Q: What does DFT (r2SCAN) give for hexagonal K₃EuSi₂O₇ (space group P6₃/mmc)?
A: The hole mass (in the ab plane) is 13 m_e and the hole mass (along c) is 12 m_e.

Q: What does DFT (r2SCAN) give for trigonal SnSb₂O₆ (space group P3̄1m)?
A: The hole mass (in the ab plane) is 0.76 m_e and the hole mass (along c) is 0.50 m_e.

Task: estimate the DFT (r2SCAN) result for tetragonal Cu₆TaVSe₈ (space group P4̄m2).
Answer: hole mass (in the ab plane) 0.82 m_e and hole mass (along c) 0.76 m_e

Q: What does DFT (r2SCAN) give for Sb7O5F11 (space group C2)?
A: The hole mass (along a) is 7.0 m_e, the hole mass (normal to the ab plane) is 15 m_e and the hole mass (along b) is 17 m_e.

Q: What does DFT (r2SCAN) give for monoclinic Ba₂SiO₄ (space group P2₁/m)?
A: The hole mass (at 2° from [101]) is 5.8 m_e and the hole mass (along b) is 8.3 m_e.

Task: estimate the r2SCAN+rVV10 result for trigonal RbKZrBr₆ (space group P3̄1c).
Answer: hole mass (in the ab plane) 9.0 m_e and hole mass (along c) 1.9 m_e

Q: What does r2SCAN+rVV10 give for orthorhombic K₂LiGaSb₂ (space group Ibam)?
A: The hole mass (along a) is 0.38 m_e and the hole mass (along c) is 0.58 m_e.

Q: What does r2SCAN+rVV10 give for CsK2At3 (space group P-3m1)?
A: The hole mass (in the ab plane) is 2.4 m_e and the hole mass (along c) is 2.4 m_e.

Task: estimate the DFT (r2SCAN) result for brüggenite (Ca(IO₃)₂·H₂O).
Answer: hole mass (along a) 1.2 m_e, hole mass (along b) 4.9 m_e and hole mass (normal to the ab plane) 23 m_e

Q: What does DFT (r2SCAN) give for Ca2Nb2O7 (space group Cmc21)?
A: The hole mass (along a) is 1.2 m_e and the hole mass (along c) is 5.0 m_e.

Task: estimate the DFT (r2SCAN) result for orthorhombic Bi₂TiO₅ (space group Cmc2₁).
Answer: hole mass (along a) 1.2 m_e, hole mass (along c) 2.5 m_e and hole mass (along b) 8.5 m_e

Q: What does r2SCAN+U+rVV10 give for triclinic RbTlFe₂Br₈ (space group P1̄)?
A: The hole mass (at 7° from [11−1]) is 2.6 m_e, the hole mass (at 17° from [1−10]) is 3.3 m_e and the hole mass (at 22° from [111]) is 18 m_e.

Q: What does r2SCAN+U give for Mg3NiO4 (space group Cmmm)?
A: The hole mass (along a) is 1.2 m_e, the hole mass (along b) is 2.5 m_e and the hole mass (along c) is 2.9 m_e.

Q: What does DFT (r2SCAN) give for trigonal PbPtNpO₆ (space group P3̄1c)?
A: The hole mass (in the ab plane) is 3.1 m_e and the hole mass (along c) is 1.2 m_e.

Task: estimate the DFT (r2SCAN) result for triclinic RhSi₃P₃ (space group P1).
Answer: hole mass (at 22° from [110]) 0.12 m_e, hole mass (at 24° from the normal to the ab plane) 0.52 m_e and hole mass (at 17° from [1−1−1]) 4.1 m_e

Task: estimate the r2SCAN+rVV10 result for CaSeO3 (space group P21/c).
Answer: hole mass (at 15° from the normal to the bc plane) 1.4 m_e, hole mass (at 15° from c) 2.6 m_e and hole mass (along b) 3.2 m_e